DFT results

At the DFT (r2SCAN) level, trigonal Sr2La10Ga10HfSiO36 (P3) shows a calculated band-gap energy of 4.40 eV.